DFT results

Hf3AlN(010) with a TaS2(0001) overlayer, coincidence cell 2; r2SCAN+rVV10; work of separation: 3.42 J/m²; shortest distance across: 2.42 Å; contact potential: 1.83 eV
hexagonal PdCaGe (P-62m); r2SCAN; calculated band gap: 0.00 eV
tetragonal AuNiPt4 (P4/mmm), neutral V_Ni, 24-atom host supercell, chemical potentials taken from the elemental phases; SevenNet-0 (machine-learned potential); formation energy: 0.71 eV
amorphous Si0.53Mg0.24B0.23O1.301N0.23; r2SCAN with HSE06's shift (remark: a learned potential made the glass); calculated Tauc gap: 6.125 eV; refractive index at 633 nm: 1.586
monoclinic ScYNa2O4 (P2/m); r2SCAN; volume: 12.7 Å³/atom
trigonal GaNiAgF6 (P-31c); HSE06; sizes of the largest moments within atomic spheres (Ni): 1.76 μB
L10 AuAg (P4/mmm); r2SCAN; electron phonon coupling lambda: 0.18; three lowest branches share of lambda: 63 %; superconducting temperature: 0.00 K; superconducting temperature anisotropic: 0.00 K; Sommerfeld coefficient with phonon enhancement: 1.4 mJ/(K² mol of formula units); states of both spins at Fermi level: 0.26 per eV per atom
chalcopyrite SnMgAs2, O_As; r2SCAN+rVV10 with HSE06 band edges; emission width at 300 K (hole capture at charge -1): 0.32 eV